{"formula": "HgZn3SSe3", "sg": "P1, No. 1", "case": "neutral sulfur on the selenium site (S_Se) (next to 1 Hg and 3 Zn), 32-atom supercell, referenced to the pure elements", "xc": "r²SCAN+SOC", "remark": "doubtful: it includes the strain energy of another functional's geometry", "formation energy [eV]": -0.10}
{"formula": "NbCrP", "sg": "Pnma", "case": "neutral P vacancy, P-rich", "xc": "r2SCAN", "formation energy [eV]": 4.32}
{"formula": "Ti2FeIr2PdAl2", "sg": "P-4m2", "case": "neutral Ti-on-Ir antisite (14-fold site), 32-atom cell, from the pure elements", "xc": "MACE-MPA-0 (machine-learned potential)", "formation energy [eV]": 1.87}
{"formula": "PdNiIn4", "sg": "Fmmm, No. 69", "case": "neutral vacancy on the palladium sublattice (V_Pd), 24-atom supercell, referenced to the pure elements", "xc": "r²SCAN+rVV10", "remark": "doubtful: it includes the strain energy of another functional's geometry", "formation energy [eV]": 1.31}
{"formula": "Zn8TeSe7", "sg": "F-43m, No. 216", "case": "neutral vacancy on the zinc sublattice (V_Zn), Wyckoff position 16e at (0.13, 0.13, 0.13), Zn-rich limit", "xc": "r2SCAN", "formation energy [eV]": 3.15}
{"formula": "Pt2BiSb", "sg": "P-6m2, No. 187", "case": "neutral vacancy on the platinum sublattice (V_Pt), 32-atom supercell, referenced to the pure elements", "xc": "r²SCAN+SOC", "remark": "doubtful: it includes the strain energy of another functional's geometry", "formation energy [eV]": 0.32}
{"formula": "Ni6BSi2", "sg": "P31m, No. 157", "case": "neutral vacancy on the nickel sublattice (V_Ni) (13-fold site), 27-atom supercell, referenced to the pure elements", "xc": "PBEsol", "formation energy [eV]": 1.19}
{"formula": "CsRhSe2", "sg": "R3m", "case": "neutral Cs vacancy, 28-atom cell, from the pure elements", "xc": "MACE-MPA-0 (machine-learned potential)", "formation energy [eV]": 0.64}
{"formula": "LaNi3Zn2", "sg": "P6/mmm", "case": "neutral La vacancy, 36-atom cell, from the pure elements", "xc": "PBEsol", "formation energy [eV]": 2.00}
{"formula": "ScPd9Ag2", "sg": "P4/mmm, No. 123", "case": "neutral scandium on the palladium site (Sc_Pd) (site 3 of 4), 24-atom supercell, referenced to the pure elements", "xc": "r2SCAN", "formation energy [eV]": -2.63}
{"formula": "Ba2RuH6", "sg": "Fm-3m, No. 225", "case": "neutral oxygen in an interstitial position (O_i), 36-atom supercell, referenced to the pure elements", "xc": "r2SCAN", "formation energy [eV]": -2.88}
{"formula": "IrCu2Al3", "sg": "P4/mmm, No. 123", "case": "neutral aluminum on the copper site (Al_Cu), 24-atom supercell, referenced to the pure elements", "xc": "r²SCAN+SOC", "formation energy [eV]": 1.24}
{"formula": "LaPt3Al2", "sg": "Cmcm, No. 63", "case": "neutral lanthanum on the aluminum site (La_Al), 24-atom supercell, referenced to the pure elements", "xc": "r2SCAN", "formation energy [eV]": 1.87}
{"formula": "W3O8", "sg": "Pbam, No. 55", "case": "neutral vacancy on the tungsten sublattice (V_W), Wyckoff site 4g, x = 0.21, y = 0.41, z = 0, tungsten-rich environment", "xc": "r²SCAN+U", "formation energy [eV]": 3.77}
{"formula": "YRh3B2", "sg": "P6/mmm, No. 191", "case": "neutral vacancy on the rhodium sublattice (V_Rh), Rh-rich", "xc": "r2SCAN", "formation energy [eV]": 3.01}
{"formula": "Ba3Sc4O9", "sg": "R-3m, No. 166", "case": "neutral vacancy on the oxygen sublattice (V_O), 18h site at (0.16, 0.84, 0.78), O-rich conditions", "xc": "r2SCAN", "formation energy [eV]": 6.65}
{"formula": "Ag2GeSe2S", "sg": "Cmc21, No. 36", "case": "neutral vacancy on the silver sublattice (V_Ag), Ag-rich", "xc": "r²SCAN+rVV10", "formation energy [eV]": 0.47}
{"formula": "SrMgPdZn", "sg": "R3m", "case": "neutral Pd-on-Mg antisite, 32-atom cell, from the pure elements", "xc": "HSE06", "remark": "doubtful: it includes the strain energy of another functional's geometry", "formation energy [eV]": -0.71}
{"formula": "BaYMn2O5", "sg": "P4/nmm, No. 129", "case": "neutral vacancy on the barium sublattice (V_Ba), Ba-rich", "xc": "r²SCAN+U", "formation energy [eV]": 5.30}
{"formula": "Rb4IrO4", "sg": "C2/m, No. 12", "case": "neutral vacancy on the rubidium sublattice (V_Rb) (4-fold site), 36-atom supercell, referenced to the pure elements", "xc": "PBEsol", "remark": "doubtful", "formation energy [eV]": 1.29}
{"formula": "CaAgZnSi2", "sg": "I-4m2, No. 119", "case": "neutral vacancy on the silver sublattice (V_Ag), 25-atom supercell, referenced to the pure elements", "xc": "PET-OMat-S (machine-learned potential)", "formation energy [eV]": 0.81}
{"formula": "Ti4GeN2", "sg": "Cmcm, No. 63", "case": "neutral vacancy on the germanium sublattice (V_Ge), Ge-rich", "xc": "r2SCAN", "formation energy [eV]": 2.18}
{"formula": "Ca3Ag4Al7", "sg": "P-1, No. 2", "case": "neutral vacancy on the aluminum sublattice (V_Al) (10-fold site), 28-atom supercell, referenced to the pure elements", "xc": "SevenNet-0 (machine-learned potential)", "formation energy [eV]": 1.04}
{"formula": "Sn4GeSi3", "sg": "R3m", "case": "neutral Si vacancy (next to 3 Si and 1 Sn), 32-atom cell, from the pure elements", "xc": "MACE-MPA-0 (machine-learned potential)", "formation energy [eV]": -0.37}
{"formula": "Y6GaBi2", "sg": "P-62m", "case": "neutral Y vacancy (12-fold site), 27-atom cell, from the pure elements", "xc": "PBEsol", "formation energy [eV]": 1.65}
{"formula": "Cd5ZnS2Se4", "sg": "Cm, No. 8", "case": "neutral zinc self-interstitial (Zn_i), 36-atom supercell, referenced to the pure elements", "xc": "PET-MAD-S 1.6 (machine-learned potential)", "formation energy [eV]": 1.79}
{"formula": "HgMgTe2", "sg": "R3m, No. 160", "case": "neutral tellurium on the mercury site (Te_Hg), 28-atom supercell, referenced to the pure elements", "xc": "LAK", "remark": "doubtful: it includes the strain energy of another functional's geometry", "formation energy [eV]": 1.39}
{"formula": "Ti6FeGe2", "sg": "P-62m, No. 189", "case": "neutral iron on the germanium site (Fe_Ge), 27-atom supercell, referenced to the pure elements", "xc": "HSE06", "remark": "doubtful: it includes the strain energy of another functional's geometry", "formation energy [eV]": 1.93}
{"formula": "Cs3RbAg2Bi2", "sg": "Pm, No. 6", "case": "neutral argon in an interstitial position (Ar_i), 32-atom supercell, referenced to the pure elements", "xc": "r²SCAN+D3(BJ)", "formation energy [eV]": 0.78}
{"formula": "HfVO4", "sg": "P2/c, No. 13", "case": "neutral hafnium on the vanadium site (Hf_V), 24-atom supercell, referenced to the pure elements", "xc": "HSE06", "remark": "doubtful: it includes the strain energy of another functional's geometry", "formation energy [eV]": -2.59}
{"formula": "MgPt2Ga", "sg": "I4/mmm, No. 139", "case": "neutral vacancy on the gallium sublattice (V_Ga), 32-atom supercell, referenced to the pure elements", "xc": "r²SCAN+SOC", "formation energy [eV]": 1.21}
{"formula": "ScAg3Al2", "sg": "P63/mmc, No. 194", "case": "neutral carbon in an interstitial position (C_i), 36-atom supercell, referenced to the pure elements", "xc": "HSE06", "remark": "doubtful: it includes the strain energy of another functional's geometry", "formation energy [eV]": 0.56}